Within r²SCAN, rhombohedral AgGa [R$\bar{3}$m, no. 166] is found to have an E_above_hull of 43 meV per atom, a cohesive energy per atom of 2.82 eV atom⁻¹, a density of states at the Fermi level of 0.26 per eV per atom, a band-structure Sommerfeld coefficient γ$_{band}$ of 1.20 mJ/(mol K²) and a density of 8.62 g/cm^3.
Within r2SCAN+DMFT at 600 K with a fixed double counting, hexagonal GdNi$_4$B [P6/mmm, no. 191] is found to have a spectral weight on magnetic ions normalised to the total at the poorer edge of the DMFT energy gap, assigned 0 if there is no gap or a broad band sets it of 0.00 % and an electronic heat capacity coefficient by DMFT of 5.10 mJ/(mol K²).
Within PBEsol+DMFT, tetragonal VIr is found to have a Sommerfeld coefficient γ of 6.612 mJ/(mol K²).
Within r²SCAN, Tb3InN [Pm-3m] is found to have a phonon contribution to the entropy (T = 50 K) of 25.5 J/(mol K), a phonon contribution to the entropy (T = 100 K) of 73.0 J/(mol K), a phonon contribution to the entropy (T = 200 K) of 140.0 J/(mol K), a phonon contribution to the entropy (T = 298 K) of 185.0 J/(mol K), a phonon contribution to the entropy (T = 600 K) of 268.5 J/(mol K) and a phonon contribution to the entropy (T = 1000 K) of 331.5 J/(mol K).
Within r2SCAN+rVV10, KTi3Bi5 [P6/mmm, #191] is found to have an E_above_hull of 0.0 meV per atom, a cohesive energy per atom of 3.50 eV atom⁻¹, a density of states at the Fermi level of 0.50 per eV per atom, a band-structure Sommerfeld coefficient γ$_{band}$ of 10.53 mJ/(mol K²), a density of 7.79 g/cm^3 and a formation energy E$_f$ calculated with spin–orbit coupling (SOC) of -0.320 eV atom⁻¹.
Within r²SCAN, monoclinic EuAu$_2$(SO$_4$)$_4$ [C2/m, no. 12] is found to have an E_above_hull of 0.0 meV per atom, a cohesive energy per atom of 4.26 eV atom⁻¹, a density of states at the Fermi level of 0.31 per eV per atom, a band-structure Sommerfeld coefficient γ$_{band}$ of 16.8 mJ/(mol K²), a density of 4.62 g/cm^3 and a formation energy E$_f$ calculated with spin–orbit coupling (SOC) of -1.385 eV atom⁻¹.
A (110) slab of tetragonal V$_5$Se$_4$ [I4/m, no. 87] (6.5 Å thick) was studied in PBEsol+DMFT, where its Sommerfeld coefficient γ equals 65.475 mJ/(mol K²).
YPt5Al [P4/mmm] was studied in r²SCAN, where its E_above_hull equals 65 meV per atom, its cohesive energy per atom equals 6.09 eV atom⁻¹, its density of states at the Fermi level equals 0.53 per eV per atom, its band-structure Sommerfeld coefficient γ$_{band}$ equals 8.82 mJ/(mol K²), its density equals 15.37 g/cm^3 and its formation energy E$_f$ calculated with spin–orbit coupling (SOC) equals -0.877 eV atom⁻¹.
a-As–Te–Se (50 at.% As, 42 at.% Te and 8 at.% Se) was studied in r2SCAN+rVV10 (remark: a learned potential made the glass), where its S$_{vib}$(300 K) equals 5.40 k_B per atom and its zero-point vibrational energy (ZPVE) equals 22.6 meV per atom.
NiSn with copper occupying 4 out of 10 nickel sites and indium occupying 5 out of 10 tin sites was studied in r²SCAN (remark: it fails the test of stability), where its relative formation volume equals -6.58 %, its formation enthalpy ΔH$_f$ equals -0.1193 eV/atom and its energy above the convex hull of competing phases equals 0.0611 eV/atom.
Within PET-MAD, harmonic, on a structure that the potential relaxed and DFT didn't, orthorhombic SrSnC [Cmcm, no. 63] is found to have an upper-to-lower edge frequency ratio of the lowest phonon band gap (machine-learning potential, 1 if no gap) of 1, a zero-point energy from a machine-learned potential of 62.7 meV per atom and a S$_{vib}$ (298 K, MLIP) of 96.3 J/(mol K).
Within r²SCAN, LiSrP [P63/mmc] is found to have a C$_v$(50 K) of 17.1 J/(mol K), a C$_v$(100 K) of 38.4 J/(mol K), a C$_v$(200 K) of 59.4 J/(mol K), a C$_v$(298 K) of 66.9 J/(mol K), a C$_v$(600 K) of 72.6 J/(mol K) and a C$_v$(1000 K) of 74.1 J/(mol K).
amorphous B47N46C7 at 3.114 g/cm³ was studied in r2SCAN+rVV10 (remark: a learned potential made the glass; the glass is under strong stress), where its S$_{vib}$(300 K) equals 0.618 k_B per atom and its zero-point vibrational energy (ZPVE) equals 152 meV per atom.
Within r²SCAN, tetragonal Hf$_2$Pd$_9$Sn [P4/mmm, no. 123] is found to have an E_above_hull of 0.0 meV per atom, a cohesive energy per atom of 5.17 eV atom⁻¹, a density of states at the Fermi level of 0.16 per eV per atom, a band-structure Sommerfeld coefficient γ$_{band}$ of 4.6 mJ/(mol K²), a density of 12.51 g/cm^3 and a formation energy E$_f$ calculated with spin–orbit coupling (SOC) of -0.760 eV atom⁻¹.
Within r2SCAN+rVV10, monoclinic InSbSe [Pm, no. 6] is found to have a phonon contribution to the entropy (T = 50 K) of 26.7 J/(mol K), a phonon contribution to the entropy (T = 100 K) of 57.9 J/(mol K), a phonon contribution to the entropy (T = 200 K) of 102.0 J/(mol K), a phonon contribution to the entropy (T = 298 K) of 130.5 J/(mol K), a phonon contribution to the entropy (T = 600 K) of 181.8 J/(mol K) and a phonon contribution to the entropy (T = 1000 K) of 219.6 J/(mol K).
Within r²SCAN, orthorhombic V$_2$Rh$_3$ [Immm, no. 71] is found to have an E_above_hull of 52 meV per atom, a cohesive energy per atom of 5.52 eV atom⁻¹, a density of states at the Fermi level of 0.94 per eV per atom, a band-structure Sommerfeld coefficient γ$_{band}$ of 11.15 mJ/(mol K²) and a density of 10.07 g/cm^3.
Experiment gives TiSi (Pnma) a heat capacity of 45.4 J/(mol K) (298 K). FeB-type titanium monosilicide (TiSi) [Pnma, no. 62] was studied in r2SCAN, harmonic, at constant volume, where its harmonic heat capacity C$_V$ at 298 K (r2SCAN) equals 41.6 J/(mol K).
a-Si-Ca-O-N (cation ratio Si:Ca = 87:13, N/(N+O) = 0.66) was studied in r2SCAN+rVV10 (remark: a learned potential made the glass), where its S$_{vib}$(300 K) equals 1.46 k_B per atom and its zero-point vibrational energy (ZPVE) equals 105 meV per atom.
monoclinic BaMgGa$_2$ [P2$_1$/m, no. 11] was studied in r²SCAN, where its E_above_hull equals 83 meV per atom, its cohesive energy per atom equals 2.73 eV atom⁻¹, its density of states at the Fermi level equals 0.38 per eV per atom, its band-structure Sommerfeld coefficient γ$_{band}$ equals 3.60 mJ/(mol K²) and its density equals 4.38 g/cm^3.
Within PBEsol+DMFT, a (11$\bar{2}$0) slab of rhombohedral NiAg$_2$Cu$_4$ [R3m, no. 160] (4.0 Å thick) is found to have a Sommerfeld coefficient γ of 13.160 mJ/(mol K²).
tetragonal ordered ReCoPdGa$_{0.5}$Al$_{0.5}$ [P$\bar{4}$m2, no. 115] was studied in PBEsol+DMFT, where its Sommerfeld coefficient γ equals 30.592 mJ/(mol K²).
Within r2SCAN+rVV10, orthorhombic CaPdBi$_2$ [Cmcm, no. 63] is found to have an E_above_hull of 78 meV per atom, a cohesive energy per atom of 3.50 eV atom⁻¹, a density of states at the Fermi level of 0.45 per eV per atom, a band-structure Sommerfeld coefficient γ$_{band}$ of 4.28 mJ/(mol K²), a density of 9.12 g/cm^3 and a formation energy E$_f$ calculated with spin–orbit coupling (SOC) of -0.537 eV atom⁻¹.
Within r²SCAN, rhombohedral RbPt$_4$O$_8$ [R$\bar{3}$m, no. 166] is found to have an E_above_hull of 62 meV per atom, a cohesive energy per atom of 4.27 eV atom⁻¹, a density of states at the Fermi level of 0.54 per eV per atom, a band-structure Sommerfeld coefficient γ$_{band}$ of 16.6 mJ/(mol K²), a density of 7.26 g/cm^3 and a formation energy E$_f$ calculated with spin–orbit coupling (SOC) of -0.733 eV atom⁻¹.
Within r²SCAN, monoclinic BaZn$_2$(PO$_4$)$_2$ [P2$_1$/c, no. 14] is found to have a phonon contribution to the entropy (T = 50 K) of 30 J/(mol K), a phonon contribution to the entropy (T = 100 K) of 86 J/(mol K), a phonon contribution to the entropy (T = 200 K) of 186 J/(mol K), a phonon contribution to the entropy (T = 298 K) of 265 J/(mol K), a phonon contribution to the entropy (T = 600 K) of 445 J/(mol K) and a phonon contribution to the entropy (T = 1000 K) of 597 J/(mol K).
In the lab, PdS (P42/m) shows a heat capacity of 10.374 cal/(mol K) (298 K) and a standard entropy of 46 J/(mol K) (298 K). tetragonal palladium(II) sulfide (PdS) [P4$_2$/mmc, no. 131] was studied in PET-OMAD-S (machine-learned potential), where its orientation-averaged linear thermal expansion coefficient α$_L$(300 K) equals 9.158 ppm/°C, its thermodynamic Grüneisen parameter γ$_{th}$ at 300 K equals 1.266, its C$_p$ at 300 K equals 44.40 J/(mol K) and its entropy at 298.15 K equals 57.00 J/(mol K).
Within r²SCAN, C15 HfMo$_2$ is found to have a C$_v$(50 K) of 19.2 J/(mol K), a C$_v$(100 K) of 47.1 J/(mol K), a C$_v$(200 K) of 65.7 J/(mol K), a C$_v$(298 K) of 70.5 J/(mol K), a C$_v$(600 K) of 73.8 J/(mol K) and a C$_v$(1000 K) of 74.4 J/(mol K).
Within r2SCAN+rVV10, rhombohedral ordered Ta$_{0.75}$Nb$_{0.25}$Te$_2$ [R$\bar{3}$m, no. 166] is found to have an E_above_hull of 40 meV per atom, a cohesive energy per atom of 4.74 eV atom⁻¹, a density of states at the Fermi level of 0.64 per eV per atom, a band-structure Sommerfeld coefficient γ$_{band}$ of 4.50 mJ/(mol K²), a density of 8.31 g/cm^3 and a formation energy E$_f$ calculated with spin–orbit coupling (SOC) of -0.413 eV atom⁻¹.
hexagonal LiScGe [P$\bar{6}$2m, no. 189] was studied in r²SCAN, where its E_above_hull equals 0.0 meV per atom, its cohesive energy per atom equals 3.90 eV atom⁻¹, its density of states at the Fermi level equals 0.08 per eV per atom, its band-structure Sommerfeld coefficient γ$_{band}$ equals 0.57 mJ/(mol K²) and its density equals 3.95 g/cm^3.
Cs4KPu3Cl12 [Im-3m] was studied in r2SCAN+rVV10, where its E_above_hull equals 20 meV per atom, its cohesive energy per atom equals 3.92 eV atom⁻¹, its density of states at the Fermi level equals 0.50 per eV per atom, its band-structure Sommerfeld coefficient γ$_{band}$ equals 23.4 mJ/(mol K²), its density equals 4.09 g/cm^3 and its formation energy E$_f$ calculated with spin–orbit coupling (SOC) equals -2.335 eV atom⁻¹.
Within PET-MAD, by thermodynamic integration, TaPd6Ag [P4/mmm] is found to have a melting temperature from a universal interatomic potential of 1511 K, a heat of fusion by a universal potential of 184.8 kJ/mol and a volume change on melting (universal potential) of 6.4 %.
Within r²SCAN, monoclinic Y$_3$InO [C2/c, no. 15] is found to have an E_above_hull of 70 meV per atom, a cohesive energy per atom of 5.04 eV atom⁻¹, a density of states at the Fermi level of 0.39 per eV per atom, a band-structure Sommerfeld coefficient γ$_{band}$ of 4.60 mJ/(mol K²) and a density of 5.49 g/cm^3.
tetragonal V$_7$Cr [I4/mmm, no. 139] was studied in r²SCAN, where its E_above_hull equals 17 meV per atom, its cohesive energy per atom equals 4.51 eV atom⁻¹, its density of states at the Fermi level equals 1.50 per eV per atom, its band-structure Sommerfeld coefficient γ$_{band}$ equals 28.16 mJ/(mol K²) and its density equals 6.52 g/cm^3.